Compound	Symmetry	Functional	Remark	Result
SiTe (silicon monotelluride)	Cmc2₁, no. 36	r2SCAN + spin-orbit coupling	The undoped crystal's own electrons and holes change the coefficient by 10 μV/K or more up to 10¹⁸ per cm³ at 600 K and up to 10¹⁹ at 900 K, and the second set's often at heavier doping and lower temperature too. Those values, of which some even have their sign reversed, hang on the gap, and on giving electrons and holes the same relaxation time. r2SCAN usually makes a gap too narrow. HSE06 gives these bands a gap of 0.91 eV	intrinsic Seebeck coefficient along the c axis at 300 K -239 uV/K; intrinsic Seebeck coefficient along the c axis at 600 K -160 uV/K; intrinsic Seebeck coefficient along the c axis at 900 K -121 uV/K
stibnite (antimony(III) sulfide)	-	r2SCAN + spin-orbit coupling	-	undoped thermopower at 900 K with ∇T along a 200 uV/K; intrinsic Seebeck coefficient along the b axis at 900 K -586 uV/K; intrinsic Seebeck coefficient along the c axis at 900 K -2 uV/K
Ba₂YInTe₅	Cmc2₁, no. 36	HSE06 + spin-orbit coupling	-	thermoelectric power of the undoped crystal at 600 K -452 uV/K; thermoelectric power of the undoped crystal at 900 K -334 uV/K
Y₂CuInS₄	Cmcm, no. 63	r2SCAN + spin-orbit coupling	The undoped crystal's own electrons and holes change the coefficient by 10 μV/K or more up to 10¹⁸ per cm³ at 900 K, and the second set's often at heavier doping and lower temperature too. Those values hang on the gap, and on giving electrons and holes the same relaxation time. r2SCAN usually makes a gap too narrow. HSE06 gives these bands a gap of 1.35 eV	thermoelectric power of the undoped crystal at 600 K -110 uV/K; thermoelectric power of the undoped crystal at 900 K -130 uV/K
LaTiGe₃	P6₃/mmc, no. 194	r2SCAN + spin-orbit coupling	The undoped crystal's own electrons and holes change the coefficient by 10 μV/K or more up to 10²¹ per cm³ at 300 K, up to 10²¹ at 600 K and up to 10²¹ at 900 K, and the second set's often at heavier doping and lower temperature too. Those values, of which some even have their sign reversed, hang on the overlap, and on giving electrons and holes the same relaxation time. HSE06 gives these bands no gap	undoped thermopower at 300 K with ∇T along a -9 uV/K; undoped thermopower at 600 K with ∇T along a -16 uV/K; undoped thermopower at 900 K with ∇T along a -19 uV/K; intrinsic Seebeck coefficient along the c axis at 300 K 0 uV/K; intrinsic Seebeck coefficient along the c axis at 600 K -2 uV/K; intrinsic Seebeck coefficient along the c axis at 900 K -4 uV/K
Ba₂YCu₅S₆	C2/m, no. 12	HSE06 + spin-orbit coupling	-	Seebeck coefficient S of the undoped material in its most conductive direction at 900 K -429 uV/K; intrinsic thermopower along the second most conductive direction at 900 K -727 uV/K; zero-doping Seebeck coefficient at 900 K in the third most conductive principal direction 957 uV/K
NbSe₂Cl₂	P1̄, no. 2	HSE06 + spin-orbit coupling	-	Seebeck coefficient S of the undoped material in its most conductive direction at 900 K -1070 uV/K; intrinsic thermopower along the second most conductive direction at 900 K 685 uV/K; zero-doping Seebeck coefficient at 900 K in the third most conductive principal direction 507 uV/K
ScSbSe₃	P2₁/m, no. 11	r2SCAN + spin-orbit coupling	The undoped crystal's own electrons and holes change the coefficient by 10 μV/K or more up to 10¹⁸ per cm³ at 900 K, and the second set's often at heavier doping and lower temperature too. Those values hang on the gap, and on giving electrons and holes the same relaxation time. r2SCAN usually makes a gap too narrow. HSE06 gives these bands a gap of 1.08 eV	thermoelectric power of the undoped crystal at 600 K 127 uV/K; thermoelectric power of the undoped crystal at 900 K 102 uV/K
Cu₂In₂Se₃S	C2, no. 5	r2SCAN + spin-orbit coupling	The undoped crystal's own electrons and holes change the coefficient by 10 μV/K or more up to 10¹⁸ per cm³ at 300 K, up to 10¹⁹ at 600 K and up to 10²⁰ at 900 K, and the second set's often at heavier doping and lower temperature too. Those values, of which some even have their sign reversed, hang on the gap, and on giving electrons and holes the same relaxation time. r2SCAN usually makes a gap too narrow. HSE06 gives these bands a gap of 0.85 eV	thermoelectric power of the undoped crystal at 300 K -183 uV/K; thermoelectric power of the undoped crystal at 600 K -101 uV/K; thermoelectric power of the undoped crystal at 900 K -77 uV/K
CaTe2	I4/mcm	HSE06 + spin-orbit coupling	-	thermoelectric power of the undoped crystal at 600 K -19 uV/K; thermoelectric power of the undoped crystal at 900 K -32 uV/K
Pd₃Pb₂S₂	R3̄m, no. 166	r2SCAN + spin-orbit coupling	The undoped crystal's own electrons and holes change the coefficient by 10 μV/K or more up to 10²¹ per cm³ at 300 K, up to 10²¹ at 600 K and up to 10²¹ at 900 K, and the second set's often at heavier doping and lower temperature too. Those values, of which some even have their sign reversed, hang on the overlap, and on giving electrons and holes the same relaxation time. r2SCAN can close a real gap	thermoelectric power of the undoped crystal at 300 K -19 uV/K; thermoelectric power of the undoped crystal at 600 K -32 uV/K; thermoelectric power of the undoped crystal at 900 K -38 uV/K
TaN (tantalum mononitride)	I4₁md, no. 109	HSE06 + spin-orbit coupling	-	thermoelectric power of the undoped crystal at 600 K 245 uV/K; thermoelectric power of the undoped crystal at 900 K 155 uV/K
DyMoB₄	Pbam, no. 55	r2SCAN + spin-orbit coupling	The undoped crystal's own electrons and holes change the coefficient by 10 μV/K or more up to 10¹⁸ per cm³ at 300 K, up to 10¹⁹ at 600 K and up to 10²⁰ at 900 K, and the second set's often at heavier doping and lower temperature too. Those values, of which some even have their sign reversed, hang on the gap, and on giving electrons and holes the same relaxation time. r2SCAN usually makes a gap too narrow. In the DFT code and without spin-orbit coupling, HSE06 gives these bands a gap of 0.49 eV	intrinsic Seebeck coefficient along the c axis at 300 K 235 uV/K; intrinsic Seebeck coefficient along the c axis at 600 K 149 uV/K; intrinsic Seebeck coefficient along the c axis at 900 K 101 uV/K
NaP₁₅	P1̄, no. 2	r2SCAN + spin-orbit coupling	-	Seebeck coefficient S of the undoped material in its most conductive direction at 900 K -570 uV/K; intrinsic thermopower along the second most conductive direction at 900 K -144 uV/K; zero-doping Seebeck coefficient at 900 K in the third most conductive principal direction -402 uV/K
Li₃YBi₂	P3̄m1, no. 164	HSE06 + spin-orbit coupling	-	thermoelectric power of the undoped crystal at 300 K -18 uV/K; thermoelectric power of the undoped crystal at 600 K -24 uV/K; thermoelectric power of the undoped crystal at 900 K -24 uV/K
AgHgSbSe2	P21/m	HSE06 + spin-orbit coupling	-	Seebeck coefficient S of the undoped material in its most conductive direction at 600 K -368 uV/K; Seebeck coefficient S of the undoped material in its most conductive direction at 900 K -299 uV/K; intrinsic thermopower along the second most conductive direction at 600 K 248 uV/K; intrinsic thermopower along the second most conductive direction at 900 K 201 uV/K
PbSnTe₂	R3m, no. 160	HSE06 + spin-orbit coupling	-	intrinsic Seebeck coefficient along the c axis at 600 K -166 uV/K; intrinsic Seebeck coefficient along the c axis at 900 K -134 uV/K
BiGeTe₃	P3̄1m, no. 162	r2SCAN + spin-orbit coupling	The undoped crystal's own electrons and holes change the coefficient by 10 μV/K or more up to 10¹⁸ per cm³ at 300 K, up to 10¹⁹ at 600 K and up to 10²⁰ at 900 K, and the second set's often at heavier doping and lower temperature too. Those values, of which some even have their sign reversed, hang on the gap, and on giving electrons and holes the same relaxation time. r2SCAN usually makes a gap too narrow. HSE06 gives these bands a gap of 0.08 eV	thermoelectric power of the undoped crystal at 300 K -81 uV/K; thermoelectric power of the undoped crystal at 600 K -67 uV/K; thermoelectric power of the undoped crystal at 900 K -53 uV/K
SbAsS3	Pnma	HSE06 + spin-orbit coupling	-	thermoelectric power of the undoped crystal at 900 K -539 uV/K
MoP₂ (molybdenum diphosphide)	Cmc2₁, no. 36	HSE06 + spin-orbit coupling	-	intrinsic Seebeck coefficient along the c axis at 300 K 12 uV/K; intrinsic Seebeck coefficient along the c axis at 600 K 15 uV/K; intrinsic Seebeck coefficient along the c axis at 900 K 15 uV/K
TiS₃ (titanium trisulphide)	P2₁/m, no. 11	r2SCAN + spin-orbit coupling	The undoped crystal's own electrons and holes change the coefficient by 10 μV/K or more up to 10¹⁹ per cm³ at 600 K and up to 10¹⁹ at 900 K, and the second set's often at heavier doping and lower temperature too. Those values hang on the gap, and on giving electrons and holes the same relaxation time. r2SCAN usually makes a gap too narrow. HSE06 gives these bands a gap of 1.08 eV	zero-doping Seebeck coefficient at 300 K in the third most conductive principal direction -808 uV/K; zero-doping Seebeck coefficient at 600 K in the third most conductive principal direction -423 uV/K; zero-doping Seebeck coefficient at 900 K in the third most conductive principal direction -258 uV/K
MnAlSi	Pnma, no. 62	r2SCAN + spin-orbit coupling	The undoped crystal's own electrons and holes change the coefficient by 10 μV/K or more up to 10¹⁸ per cm³ at 600 K and up to 10¹⁹ at 900 K, and the second set's often at heavier doping and lower temperature too. Those values, of which some even have their sign reversed, hang on the gap, and on giving electrons and holes the same relaxation time	undoped thermopower at 600 K with ∇T along a 343 uV/K; undoped thermopower at 900 K with ∇T along a 166 uV/K; intrinsic Seebeck coefficient along the b axis at 600 K 76 uV/K; intrinsic Seebeck coefficient along the b axis at 900 K 20 uV/K; intrinsic Seebeck coefficient along the c axis at 600 K -890 uV/K; intrinsic Seebeck coefficient along the c axis at 900 K -582 uV/K
Mg₂SnGeP₄	I4̄, no. 82	r2SCAN + spin-orbit coupling	-	thermoelectric power of the undoped crystal at 900 K -101 uV/K
Rb₄OBr₂	I4/mmm, no. 139	r2SCAN + spin-orbit coupling	The undoped crystal's own electrons and holes change the coefficient by 10 μV/K or more up to 10¹⁹ per cm³ at 900 K, and the second set's often at heavier doping and lower temperature too. Those values hang on the gap, and on giving electrons and holes the same relaxation time. r2SCAN usually makes a gap too narrow. HSE06 gives these bands a gap of 1.70 eV	undoped thermopower at 600 K with ∇T along a -256 uV/K; undoped thermopower at 900 K with ∇T along a -162 uV/K; intrinsic Seebeck coefficient along the c axis at 600 K -814 uV/K; intrinsic Seebeck coefficient along the c axis at 900 K -566 uV/K